Simulation summary

When Li2Ti3O6 [I41/amd, #141] is calculated with r²SCAN, the least plasma energy over polarisations is 0.87 eV, the ratio of the second-greatest to the greatest of the three principal plasma energies is 1, the share of sunlight that a flat surface absorbs is 55 %, the plasmonic quality −ε1/ε2 at 555 nm is 0.00 and the reflectance at 555 nm is 14 %. We ran r²SCAN on Co2Ti10N5TeI2 [P-4m2] (wavelength: 555, thickness: 200) and found that its least plasma energy over polarisations is 0.02 eV, its ratio of the second-greatest to the greatest of the three principal plasma energies is 1, its reflectance at 555 nm is 32 %, its plasmonic quality −ε1/ε2 at 555 nm is 0.00, its lightness L* is 64 and its redness a* is 5. When Co2Ti10N5I3 [P-4m2, #115] (wavelength: 555, thickness: 200) is calculated with GGA-PBEsol, the least plasma energy over polarisations is 0.03 eV, the ratio of the second-greatest to the greatest of the three principal plasma energies is 0.99, the reflectance at 555 nm is 30 %, the plasmonic quality −ε1/ε2 at 555 nm is 0.00, the lightness L* is 65 and the redness a* is 15. When 2Ha-TaSe2 is calculated with r²SCAN, the least plasma energy over polarisations is 1.05 eV, the ratio of the second-greatest to the greatest of the three principal plasma energies is 1, the share of sunlight that a flat surface absorbs is 70 %, the transmittance of daylight through a film 10 nm thick is 66 %, the plasmonic quality −ε1/ε2 at 633 nm is 0.00 and the reflectance at 633 nm is 23 %. When Pd3Pt2 [I4/mmm] (wavelength: 633, thickness: 10) is calculated with GGA-PBEsol, the least plasma energy over polarisations is 6.51 eV, the ratio of the second-greatest to the greatest of the three principal plasma energies is 1, the reflectance at 633 nm is 79 %, the plasmonic quality −ε1/ε2 at 633 nm is 1.243, the lightness L* is 90 and the redness a* is 0.00. When CaNiH3 [Pm-3m, #221] is calculated with r²SCAN, the least plasma energy over polarisations is 5.34 eV, the ratio of the second-greatest to the greatest of the three principal plasma energies is 1, the share of sunlight that a flat surface absorbs is 38 %, the transmittance of daylight through a film 200 nm thick is 5 %, the plasmonic quality −ε1/ε2 at 555 nm is 0.00 and the reflectance at 555 nm is 13 %. When cubic perovskite SrNbO3 [Pm-3m] is calculated with r²SCAN, the least plasma energy over polarisations is 4.81 eV, the ratio of the second-greatest to the greatest of the three principal plasma energies is 1, the share of sunlight that a flat surface absorbs is 34 %, the transmittance of daylight through a film 200 nm thick is 29 %, the plasmonic quality −ε1/ε2 at 555 nm is 0.13 and the reflectance at 555 nm is 33 %. When Ca13Zr2Ir2 [I4/mmm] (wavelength: 633, thickness: 10) is calculated with r²SCAN, the least plasma energy over polarisations is 1.22 eV, the ratio of the second-greatest to the greatest of the three principal plasma energies is 1, the reflectance at 633 nm is 61 %, the plasmonic quality −ε1/ε2 at 633 nm is 0.95, the lightness L* is 79 and the redness a* is -1. We ran r²SCAN on Cu7S3Cl4 [I-4m2] and found that its least plasma energy over polarisations is 1.06 eV, its ratio of the second-greatest to the greatest of the three principal plasma energies is 1, its share of sunlight that a flat surface absorbs is 65 %, its plasmonic quality −ε1/ε2 at 555 nm is 0.00 and its reflectance at 555 nm is 13 %. When Ta4Be2C5 [P-3m1] (wavelength: 633, thickness: 10) is calculated with r²SCAN, the least plasma energy over polarisations is 2.76 eV, the ratio of the second-greatest to the greatest of the three principal plasma energies is 1, the reflectance at 633 nm is 70 %, the plasmonic quality −ε1/ε2 at 633 nm is 0.65, the lightness L* is 83 and the redness a* is 0.00.